Simulation summary

Calculations on Cl on O's site in BaCO3 (space group Pmmn) (site 4e at 0.25 0.55 0.63) with r²SCAN with HSE06 band edges (remark: further charges may be stable) yield a zero-phonon line energy E_ZPL for capture of a hole by the defect with charge 0 of 3.53 eV, a Franck–Condon relaxation energy on hole trapping by the 0 charge state of 2.35 eV, a mean phonon energy E_ph for capture of a hole by the 0 charge state of 72 meV, a HR factor S, lower limit (h⁺ capture, charge state 0) of 32.6, a classical hole capture barrier (q = 0) of 0.15 eV and an emission maximum assuming radiative hole capture by a center of charge 0 of 1.18 eV. With r²SCAN+rVV10, we obtain for a Pm-3m PrCd (111)/R-3m PtCoO2 (0001) junction an ideal work of separation of 4.66 J m⁻², a minimum distance across the interface d_min of 2.72 angstrom and a contact potential of -2.58 eV. Calculations on LaNi9In2 (space group P4/mbm) with DFT (r2SCAN) yield a G-modulus of 64.7 GPa, a tensile modulus of 169 GPa, a Poisson coefficient of 0.31, a calculated density of 8.99 g/cm3, a bulk modulus of 146 GPa and a Ranganathan–Ostoja-Starzewski anisotropy index of 0.14. With hybrid DFT (HSE06), we obtain for ScPdAuSn (space group F-43m) (on the lattice of ScPdCuSn) a calculated band-gap energy of 0.00 eV. With DFT (r2SCAN), we obtain for the Ca 2p core level of Ca2PtGe3 (space group P6/mmm) (reference: calcium, in space group 225) a XPS binding energy referenced to E_F of 345.70 eV, a core-electron binding energy shift (ΔCEBE) of -0.50 eV, an initial-state core-level shift of -1.12 eV and a final-state contribution to the core-level shift of 0.61 eV. Calculations on CsTbCdSe3 (space group Cmcm) with DFT (r2SCAN) yield a lattice thermal conductivity along the most conductive direction at 300 K (BTE, r2SCAN) of 1.64 W m-1 K-1 and a lattice thermal conductivity enhancement on isotopic purification at 300 K (r2SCAN) of 1.28 %. With DFT (r2SCAN), we obtain for La3CuGe (space group C2/m) a bulk modulus of 39.3 GPa. With a dielectric-dependent hybrid with spin–orbit coupling, we obtain for the β-Al0.75In0.5Ga0.75O3–β-Al0.5In0.25Ga1.25O3 heterointerface grown on β-Ga2O3(001) a conduction band offset of β-Al0.5In0.25Ga1.25O3 with respect to β-Al0.75In0.5Ga0.75O3 of 0.117 eV, a calculated energy gap of β-Al0.75In0.5Ga0.75O3 of 4.990 eV and a calculated energy gap of β-Al0.5In0.25Ga1.25O3 of 5.159 eV. Calculations on CaCoF4 (space group I4_1/a) with r²SCAN+U yield a maximum sphere-projected spin moment of 2.60 Bohr magnetons. Calculations on CoIr4 (space group I4/m) with DFT (r2SCAN) yield a G-modulus of 199 GPa and a tensile modulus of 498 GPa. With DFT (r2SCAN), we obtain for K2RhN2 (space group P-3m1) an energy width ΔE of the hyperbolic window of 1.82 eV and an average interband ε₂ between 800 and 2500 nm of 0.02. With r²SCAN+rVV10, we obtain for CuIn2AsTe2 (space group I-4m2) a mean phonon frequency ⟨ω⟩ for Cu atoms of 125 cm⁻¹, a mean phonon frequency ⟨ω⟩ for In atoms of 118 cm⁻¹, a mean phonon frequency ⟨ω⟩ for As atoms of 169 cm⁻¹ and a mean phonon frequency ⟨ω⟩ for Te atoms of 117 cm⁻¹.